Crystal, Space group, Theory, Remark, Magnetic moment [μB per formula unit]
As₂BaFeO₈, No. 12, r²SCAN+U, -, 0.00
Ti5SnSb2, I4/mcm, r2SCAN meta-GGA, the magnetic order is undecided, 0.55
CoO₁₀TaTi₃, No. 2, r²SCAN+U, -, 0.00
VAl10, Fd-3m, r2SCAN meta-GGA, -, 0.00
O₃SbTl, No. 147, r²SCAN+rVV10, -, 0.00
BOSc, No. 166, r2SCAN meta-GGA, -, 0.00
Mn₁₅Sb₁₆Sr₈V, No. 8, r²SCAN+rVV10, -, 2.0
BeN₂Si, No. 26, r2SCAN meta-GGA, -, 0.00